Task: estimate the DFT-HSE06 result for SnHgCuAgTe₄ (I4̄, No. 82).
Answer: total magnetic moment 0.00 μB per formula unit

Task: estimate the DFT-r2SCAN result for TiPaO₄ (P2/c, No. 13).
Answer: total magnetic moment 0.00 μB per formula unit